1. post-spinel CdRh$_{2}$O$_{4}$: r2SCAN meta-GGA shear modulus μ 68 GPa, tensile modulus 184 GPa
2. Li3LuP2 (P-3m1): r²SCAN shifted to the HSE06 gap ordinary refractive index at 589 nm 3.91, index of refraction for c-polarized light (589 nm) 4.23
3. TlNdP$_{2}$S$_{7}$ (P2$_{1}$/c): r²SCAN+rVV10 Tl-site V$_{zz}$ 2.91 ×10²¹ V/m², η$_{Q}$(Tl) 0.91
4. FeIr$_{3}$ (Pm$\bar{3}$m), uniaxial [110] strain of +0.75%: r2SCAN meta-GGA electronic density of states near the Fermi level (within about 0.4 eV) 0.907 states/eV per atom, maximum spin magnetic moment on a single atom 3.104 Bohr magnetons